Dy2O2(CN2) in P-3m1, #164, at 600 kelvin | DFT (r2SCAN) | frequency ω at which the normalized cumulative κ_L of 100 nm grains reaches 50%: 88 cm⁻¹ | frequency ω at which the normalized cumulative κ_L of 100 nm grains reaches 90%: 183 cm⁻¹
SrCu(SeO3)2 in C2/c, #15, at 600 kelvin | DFT (r2SCAN) | frequency ω at which the normalized cumulative κ_L of 100 nm grains reaches 50%: 57 cm⁻¹ | frequency ω at which the normalized cumulative κ_L of 100 nm grains reaches 90%: 231 cm⁻¹
gallium sesquisulfide in Cmc21, #36, at 300 kelvin | r2SCAN+rVV10 | frequency ω at which the normalized cumulative κ_L of 100 nm grains reaches 50%: 52 cm⁻¹ | frequency ω at which the normalized cumulative κ_L of 100 nm grains reaches 90%: 155 cm⁻¹
KSnAs in P63mc, #186, at 600 kelvin | r2SCAN+rVV10 | frequency ω at which the normalized cumulative κ_L of 100 nm grains reaches 50%: 49 cm⁻¹ | frequency ω at which the normalized cumulative κ_L of 100 nm grains reaches 90%: 87 cm⁻¹
CaLa2PdO6 in P21/c, #14, at 300 kelvin | DFT (r2SCAN) | frequency ω at which the normalized cumulative κ_L of 100 nm grains reaches 50%: 64 cm⁻¹ | frequency ω at which the normalized cumulative κ_L of 100 nm grains reaches 90%: 195 cm⁻¹
LaSiP3 in P21/c, at 300 K | DFT (r2SCAN) | frequency ω at which the normalized cumulative κ_L of 100 nm grains reaches 50%: 63 cm⁻¹ | frequency ω at which the normalized cumulative κ_L of 100 nm grains reaches 90%: 176 cm⁻¹
pyrophanite (manganese(II) titanate) in R-3, #148, at 300 kelvin | r2SCAN+U | frequency ω at which the normalized cumulative κ_L of 100 nm grains reaches 50%: 101 cm⁻¹ | frequency ω at which the normalized cumulative κ_L of 100 nm grains reaches 90%: 267 cm⁻¹
Ga2GeO4F2 in Pnma, at 300 K | DFT (r2SCAN) | frequency ω at which the normalized cumulative κ_L of 100 nm grains reaches 50%: 84 cm⁻¹ | frequency ω at which the normalized cumulative κ_L of 100 nm grains reaches 90%: 226 cm⁻¹
SrMgNi(PO4)2 in P-1, #2, at 300 kelvin | r2SCAN+U | frequency ω at which the normalized cumulative κ_L of 100 nm grains reaches 50%: 67 cm⁻¹ | frequency ω at which the normalized cumulative κ_L of 100 nm grains reaches 90%: 190 cm⁻¹
Fe3TeO8 in P2, #3, at 600 kelvin | r2SCAN+U | frequency ω at which the normalized cumulative κ_L of 100 nm grains reaches 50%: 99 cm⁻¹ | frequency ω at which the normalized cumulative κ_L of 100 nm grains reaches 90%: 266 cm⁻¹
Sr2CaS3 in P-3m1, at 300 K | r2SCAN+rVV10 | frequency ω at which the normalized cumulative κ_L of 100 nm grains reaches 50%: 93 cm⁻¹ | frequency ω at which the normalized cumulative κ_L of 100 nm grains reaches 90%: 187 cm⁻¹
Sr3AsP in P21/c, #14, at 300 kelvin | r2SCAN+rVV10 | frequency ω at which the normalized cumulative κ_L of 100 nm grains reaches 50%: 45 cm⁻¹ | frequency ω at which the normalized cumulative κ_L of 100 nm grains reaches 90%: 137 cm⁻¹